1. Y<sub>5</sub>Al (P4/mmm): r²SCAN ρ × λ (worst axis) 175 ×10⁻¹⁶ Ω m²
2. DyAuSn (P6<sub>3</sub>mc): r²SCAN ρ × λ (worst axis) 176 ×10⁻¹⁶ Ω m²
3. KTi3Si2O(PO4)6 (P-31c): r²SCAN+U ρ × λ (worst axis) 861 ×10⁻¹⁶ Ω m², current spin polarization 100 %
4. Mn<sub>3</sub>FeRh<sub>2</sub>As<sub>3</sub> (Amm2): r²SCAN ρ × λ (worst axis) 34.7 ×10⁻¹⁶ Ω m², current spin polarization 21 %
5. LaMgPd (P-62m): r²SCAN ρ × λ (worst axis) 25.1 ×10⁻¹⁶ Ω m²
6. Sc<sub>2</sub>Ag<sub>2</sub>In (P4/mbm): r²SCAN ρ × λ (worst axis) 29.3 ×10⁻¹⁶ Ω m²
7. Sc<sub>2</sub>Ni<sub>3</sub>P<sub>4</sub> (P-4m2): r²SCAN ρ × λ (worst axis) 21.3 ×10⁻¹⁶ Ω m²
8. GeTe<sub>3</sub> (Pmm2): r²SCAN+rVV10 ρ × λ (worst axis) 14.5 ×10⁻¹⁶ Ω m²
9. LiSrPdAs<sub>2</sub> (I-4m2): r²SCAN ρ × λ (worst axis) 21.2 ×10⁻¹⁶ Ω m²
10. EuMgZn (P-62m): r²SCAN ρ × λ (worst axis) 25.4 ×10⁻¹⁶ Ω m², current spin polarization -31 %
11. VRh (P4/mmm): r²SCAN ρ × λ (worst axis) 5.72 ×10⁻¹⁶ Ω m²
12. La<sub>2</sub>Cu<sub>5</sub>Ge<sub>3</sub> (Ibam): r²SCAN ρ × λ (worst axis) 21.9 ×10⁻¹⁶ Ω m²
13. Mg3Pt2Zn2 (C2/m): r²SCAN ρ × λ (worst axis) 9.69 ×10⁻¹⁶ Ω m²
14. MoCrFe (Imma): r²SCAN ρ × λ (worst axis) 15.5 ×10⁻¹⁶ Ω m²
15. Ni<sub>6</sub>Pt<sub>5</sub>Cu (Immm): r²SCAN ρ × λ (worst axis) 9.41 ×10⁻¹⁶ Ω m², current spin polarization 48 %
16. HfIrZn (Cmcm): r²SCAN ρ × λ (worst axis) 25.9 ×10⁻¹⁶ Ω m²